Computed values

Ba3Mn2HfO9 [P63/mmc], at 600 K
functional: r²SCAN+U
frequency below which heat is carried in 100 nm grains (50%): 71 cm-1
frequency below which heat is carried in 100 nm grains (90%): 301 cm-1